Q: What does r²SCAN give for Ba₂GaPd₃ (Cmcm, #63)?
A: The unscreened Drude ħω_p is 2.77 eV, the smallest eigenvalue of the unscreened plasma frequency tensor is 1.22 eV, the lowest plasmon energy ħω_pl is 8.87 eV, the fraction of incident sunlight absorbed by an opaque specimen is 50 %, the visible light transmittance of a 10 nm film is 31 % and the energy width ΔE of the hyperbolic window is 0.21 eV.

Q: What does r²SCAN give for Ag₂Ba₈PdPt (P2/m, #10)?
A: The stiffness coefficient c44 is 9.6 GPa, the stiffness coefficient c55 is 10.1 GPa, the stiffness coefficient c66 is 7.9 GPa, the stiffness coefficient c15 is 0.0 GPa, the stiffness coefficient c25 is 1.5 GPa and the stiffness coefficient c35 is -0.4 GPa.

Q: What does GGA-PBEsol give for NaLi3C4N4 (Pm)?
A: The volume per atom is 19.4 Å^3/atom.

Q: What does r²SCAN+U give for CoK₂O₄Sn (I4̄, #82)?
A: The Co magnetic moment is 2.50 μ_B and the O magnetic moment is 0.05 μ_B.

Q: What does HSE06 with spin–orbit coupling give for the CdSeTe (Te content 6.25%)/ZnTe interface, coherently strained to (001)-oriented ZnTe?
A: The conduction-band edge of ZnTe above that of CdSe₀.₉₃₇₅Te₀.₀₆₂₅ is 1.365 eV, the valence-band edge of CdSe₀.₉₃₇₅Te₀.₀₆₂₅ above that of ZnTe is -0.665 eV, the calculated band gap of CdSe₀.₉₃₇₅Te₀.₀₆₂₅ is 1.289 eV and the calculated band gap of ZnTe is 1.989 eV.

Q: What does r²SCAN give for CuPdPtRh (P4mm, #99)?
A: The Vzz at the Cu nucleus is -0.05 ×10²¹ V/m².

Q: What does PET-OMAD-S (machine-learned potential) give for Bi₄CsTe₆ (C2/m, #12) (+2% biaxial strain in the (100) plane)?
A: The energy relative to the unstrained structure is 4.552 meV atom⁻¹ and the average in-plane stress (tensile positive) is 0.971 GPa.

Task: estimate the GGA-PBEsol result for S₂SeTeZn₄ (Amm2, #38).
Answer: lowest q = 0 optical phonon frequency ν_opt (minus sign if imaginary) 46.74 1/cm